{"compound": "B2 CoFe", "space_group": "Pm-3m", "method": "RPBE", "cell volume [Å³]": 23.67, "number of atoms in the cell": 2}
{"compound": "Cs2CdGe3Se8", "space_group": "P212121", "method": "AM05", "cell volume [Å³]": 1924, "number of atoms in the cell": 56}
{"compound": "Y6Ni16Ge7", "space_group": "Fm-3m", "method": "DFT-r2SCAN", "cell volume [Å³]": 1674, "number of formula units Z": 4}
{"compound": "Ba2Hg", "space_group": "I4/mmm", "method": "optB86b-vdW", "cell volume (Z = 2) [Å³]": 258.5}
{"compound": "MnCo2Al3", "space_group": "P4/mmm", "method": "DFT-r2SCAN", "cell volume (Z = 1) [Å³]": 72.18}
{"compound": "Zn2Ge", "space_group": "Fm-3m", "method": "DFT-r2SCAN", "cell volume (12 atoms) [Å³]": 211.9, "volume per atom [Å³]": 17.66}
{"compound": "TaAs (tantalum monoarsenide)", "space_group": "I41md", "method": "DFT-PBE", "cell volume [Å³]": 141.2, "number of atoms in the cell": 8, "volume per atom [Å³]": 17.64}
{"compound": "SrPbTi2O6", "space_group": "I-42m", "method": "SevenNet-0 (machine-learned potential)", "cell volume [Å³]": 247.6, "number of atoms in the cell": 20, "volume per atom [Å³]": 12.38}
{"compound": "ZrNi6Ge6", "space_group": "P6/mmm", "method": "MACE-MPA-0 (machine-learned potential)", "cell volume [Å³]": 178.8, "number of formula units Z": 1, "volume per atom [Å³]": 13.75}
{"compound": "SrCa3SiGe", "space_group": "Cm", "method": "DFT-PBEsol", "cell volume [Å³]": 1355, "number of formula units Z": 8}
{"compound": "Cd6ZnHgS6Te2", "space_group": "P1", "method": "SevenNet-l3i5 (machine-learned potential)", "cell volume [Å³]": 445.7, "number of formula units Z": 1, "volume per atom [Å³]": 27.86}
{"compound": "Hf4Ru5Li", "space_group": "P4/mmm", "method": "vdW-DF3-opt1", "cell volume (10 atoms) [Å³]": 157.7}
{"compound": "GaAl5Sb6", "space_group": "P-4m2", "method": "DFT-PBEsol", "cell volume [Å³]": 350.6, "number of formula units Z": 1}
{"compound": "Zn3SSe2", "space_group": "I-4m2", "method": "Stillinger-Weber (force field)", "cell volume (12 atoms) [Å³]": 262.7}
{"compound": "HgZn2O3", "space_group": "C2", "method": "DFT-PBE", "cell volume [Å³]": 340.6, "number of atoms in the cell": 24}
{"compound": "Ag (metallic silver)", "space_group": "Fm-3m", "method": "DFT (LDA)", "cell volume (4 atoms) [Å³]": 64.16}
{"compound": "LaCoO3 (lanthanum cobaltate)", "space_group": "P21/m", "method": "DFT-r2SCAN", "cell volume (Z = 4) [Å³]": 255.4, "volume per atom [Å³]": 12.77}
{"compound": "ordered GaAs0.75Sb0.25", "space_group": "Cm", "method": "GFN1-xTB (tight binding)", "cell volume [Å³]": 809.3, "number of atoms in the cell": 32, "volume per atom [Å³]": 25.29}
{"compound": "C26H12F2N2O4", "space_group": "P21/c", "method": "r2SCAN+D3(BJ)-ATM", "cell volume [Å³]": 937.0, "number of atoms in the cell": 92}
{"compound": "Ag2Cu", "space_group": "I4/mcm", "method": "DFT-PBEsol", "cell volume (Z = 4) [Å³]": 183.9}
{"compound": "K2ZnGeCl6", "space_group": "R3", "method": "DFT-PBEsol", "remark": "doubtful: two programs disagree under PBEsol", "cell volume (hexagonal axes, Z = 3) [Å³]": 928.3}
{"compound": "LuZrInAl", "space_group": "P4mm", "method": "r2SCAN+SOC", "cell volume [Å³]": 86.27, "number of formula units Z": 1}
{"compound": "Ca3Al", "space_group": "P-6m2", "method": "MACE-MPA-0 (machine-learned potential)", "cell volume [Å³]": 142.4, "number of formula units Z": 1, "volume per atom [Å³]": 35.61}
{"compound": "Tl2ZnSnSe4", "space_group": "I-42m", "method": "HSEsol", "cell volume (16 atoms) [Å³]": 421.6}
{"compound": "β′-MgAg", "method": "B3LYP", "cell volume (2 atoms) [Å³]": 37.90}
{"compound": "delafossite PdCoO2", "space_group": "R-3m", "method": "DFT-PBEsol", "cell volume (hexagonal axes, Z = 3) [Å³]": 121.0}
{"compound": "Fe3S4 (triiron tetrasulfide)", "space_group": "C2/m", "method": "DFT-r2SCAN", "cell volume [Å³]": 507.6, "number of formula units Z": 4}
{"compound": "TaMoRu2Co2", "space_group": "Imm2", "method": "DFT-PBEsol", "cell volume [Å³]": 160.6, "number of atoms in the cell": 12, "volume per atom [Å³]": 13.38}
{"compound": "MoO3 (molybdic anhydride)", "space_group": "P63/m", "method": "DFT-r2SCAN", "cell volume [Å³]": 369.4, "number of formula units Z": 6}
{"compound": "In4GaAl2As7", "space_group": "R3m", "method": "MACE-MPA-0 (machine-learned potential)", "cell volume (hexagonal axes, Z = 3) [Å³]": 1131, "volume per atom [Å³]": 26.93}
{"compound": "Ba2SiOSe3", "space_group": "P21/m", "method": "DFT-HSE06", "cell volume (14 atoms) [Å³]": 431.3, "volume per atom [Å³]": 30.81}
{"compound": "BaZrIrAl", "space_group": "F-43m", "method": "DFT-HSE06", "cell volume (Z = 4) [Å³]": 326.5}